{"compound": "monoclinic C6H8Cl2N2Pd", "space_group": "P2/c", "system": "+2% biaxial strain in the (010) plane, other dimensions held", "method": "BEEF-vdW", "directionally averaged hole effective mass (harmonic mean) [mₑ]": 1.286}